Calculated properties

Within r2SCAN+rVV10, BiAsO3 (P21/c) is found to have a cell volume of 298.6 Å³ and a number of atoms in the cell of 20.
Within PBE+D4, HgTe (P3221) is found to have a volume of the unit cell (Z = 3) of 181.6 Å³.
ZnAlAsS (R3m) was studied in MS-B86bl, where its unit cell volume (hexagonal axes, Z = 3) equals 261.1 Å³.
Within r²SCAN, Hg3TeO6 (Ia-3) is found to have a cell volume (160 atoms) of 2504 Å³.
Within GGA-PBEsol, MgZnO2 (R3m) is found to have a unit-cell volume (hexagonal axes) of 142.3 Å³ and a number of formula units Z of 3.
Within HSEsol, In2SbBi (I-42d) is found to have a unit cell volume (Z = 4) of 567.7 Å³.
C10H8Br2CdN2 (C2/c) was studied in r2SCAN+rVV10, where its cell volume equals 1110 Å³, its number of formula units Z equals 4 and its volume per atom equals 12.06 Å³.
SnS (I41/amd) was studied in r2SCAN+rVV10, where its unit cell volume (16 atoms) equals 382.2 Å³.
Ti6Ni16Si7 (Fm-3m) was studied in r²SCAN, where its volume of the conventional unit cell equals 1362 Å³ and its number of formula units Z equals 4.
Within GGA-PBEsol, Mg2ZrO4 (Imma) is found to have a unit cell volume of 330.5 Å³ and a number of formula units Z of 4.
Within DFT-LDA, Ge2Y2Te5 (P-3m1) is found to have a unit cell volume of 264.8 Å³, a number of atoms in the cell of 9 and a volume per atom of 29.42 Å³.
ordered AlP0.8Sb0.2 (I-4m2) was studied in AM05, where its cell volume V (20 atoms) equals 441.8 Å³ and its volume per atom equals 22.09 Å³.
Within rev-vdW-DF2, InGe2Br4F3 (P-6m2) is found to have a volume of the conventional unit cell (10 atoms) of 257.8 Å³ and a volume per atom of 25.78 Å³.
Within MACE-MPA-0 (machine-learned potential), CoNi3Cu4 (R3m) is found to have a unit cell volume (hexagonal axes) of 273.1 Å³ and a number of formula units Z of 3.
Within r²SCAN, Pb2Ge3O8 (C2/m) is found to have a cell volume V of 355.1 Å³, a number of formula units Z of 2 and a volume per atom of 13.66 Å³.
CeTi4C2O4 (P2/m) was studied in r²SCAN, where its volume of the conventional unit cell (Z = 1) equals 129.9 Å³ and its volume per atom equals 11.81 Å³.
ZrVS4 (P-3m1) was studied in rVV10, where its volume of the unit cell equals 123.0 Å³, its number of atoms in the cell equals 6 and its volume per atom equals 20.50 Å³.
YZr5O9Se2F (Pmm2) was studied in r²SCAN, where its unit cell volume equals 244.8 Å³ and its number of formula units Z equals 1.
MgYAg2Si2 (P-3m1) was studied in r²SCAN, where its conventional cell volume (6 atoms) equals 112.4 Å³ and its volume per atom equals 18.74 Å³.
Within r²SCAN, B-α CsSnI3 is found to have a unit cell volume (5 atoms) of 243.3 Å³.
V4WPt5 (P4/mmm) was studied in r²SCAN, where its conventional cell volume equals 145.0 Å³, its number of formula units Z equals 1 and its volume per atom equals 14.50 Å³.
ZrRhPdCu (Pmmm) was studied in SCAN+rVV10, where its cell volume (Z = 1) equals 59.24 Å³.
Within GGA-PBE, PtFe5 (P4/mmm) is found to have a unit-cell volume (6 atoms) of 75.12 Å³.
Within r²SCAN, CaYS2 (P63/mmc) is found to have a unit cell volume of 176.7 Å³ and a number of atoms in the cell of 8.
Rb5H4Cl (Immm) was studied in GGA-PBEsol, where its unit-cell volume equals 568.8 Å³ and its number of formula units Z equals 2.
Y2Co2Al (Immm) was studied in r2SCAN+rVV10, where its cell volume (10 atoms) equals 186.7 Å³.
Within PET-MAD-S 1.6 (machine-learned potential), MgSiB4 (P6/mmm) is found to have a unit-cell volume of 53.27 Å³ and a number of atoms in the cell of 6.
scheelite-type AgReO4 was studied in r²SCAN, where its unit cell volume (24 atoms) equals 332.4 Å³ and its volume per atom equals 13.85 Å³.
Hf2SnO6 (Immm) was studied in PET-OMAD-S (machine-learned potential), where its unit cell volume (18 atoms) equals 192.9 Å³.
IrPt2CoAl4 (Cmmm) was studied in SG4, where its cell volume V (Z = 2) equals 213.7 Å³.
Within GGA-PBE, D022 TiAl3 (I4/mmm) is found to have a volume of the conventional unit cell of 127.5 Å³, a number of atoms in the cell of 8 and a volume per atom of 15.94 Å³.
ordered CuIn0.5Ga0.5S2 (I-4) was studied in GGA-PBEsol, where its conventional cell volume (16 atoms) equals 311.7 Å³ and its volume per atom equals 19.48 Å³.